Formula & Symmetry & Case & Functional & Result \\
\hline
FeCuGa$_{2}$ & No. 123 & +2.4% uniaxial strain along [001], other dimensions held & PBEsol+DMFT & γ 32.328 mJ/(mol K²) \\
LiAsN$_{2}$ & No. 122 & - & r2SCAN, harmonic, at constant volume & harmonic heat capacity at 298 K by r2SCAN 66.4 J/(mol K) \\
Zr$_{2}$Ti$_{3}$Ni$_{4}$ & No. 14 & - & DFT (r2SCAN) & hull distance 43 meV/atom; cohesive energy per atom 5.24 eV/atom; density of states at the Fermi level 0.89 per eV per atom; γ$_{band}$ 18.81 mJ/(mol K²); crystallographic density D$_{x}$ 6.73 g/cm3 \\
TiNbMn4 & P63mc & double counting: fixed, bands: r2scan, kelvin: 600 & r2SCAN+DMFT at 600 K with a fixed double counting & DMFT magnetic-ion character of the band-edge states (lesser of the two edge values, 0 if there is no gap or a broad band defines it) 0.00 %; electronic heat capacity coefficient by DMFT 43.8 mJ/(mol K²) \\
C$_{4}$H$_{10}$N$_{2}$O$_{10}$Zn & No. 15 & - & r2SCAN+rVV10 & S$_{vib}$ at 50 K 38 J/(mol K); S$_{vib}$ at 100 K 111 J/(mol K); S$_{vib}$ at 200 K 232 J/(mol K); S$_{vib}$ at 298 K 335 J/(mol K); S$_{vib}$ at 600 K 589 J/(mol K); S$_{vib}$ at 1000 K 840 J/(mol K) \\
Mg2ScWO6 & P1 & - & r2SCAN+U & S$_{vib}$ at 50 K 6 J/(mol K); S$_{vib}$ at 100 K 30 J/(mol K); S$_{vib}$ at 200 K 100 J/(mol K); S$_{vib}$ at 298 K 166 J/(mol K); S$_{vib}$ at 600 K 314 J/(mol K); S$_{vib}$ at 1000 K 436 J/(mol K) \\
Rb$_{3}$AgU$_{2}$Se$_{6}$ & No. 12 & - & r2SCAN+rVV10 & hull distance 45 meV/atom; cohesive energy per atom 4.21 eV/atom; density of states at the Fermi level 0.18 per eV per atom; γ$_{band}$ 5.0 mJ/(mol K²); crystallographic density D$_{x}$ 6.01 g/cm3; DFT+SOC formation energy -1.385 eV/atom \\
Ti$_{2}$VZn & No. 123 & - & DFT (r2SCAN) & hull distance 23 meV/atom; cohesive energy per atom 3.99 eV/atom; density of states at the Fermi level 0.64 per eV per atom; γ$_{band}$ 6.04 mJ/(mol K²); crystallographic density D$_{x}$ 5.60 g/cm3 \\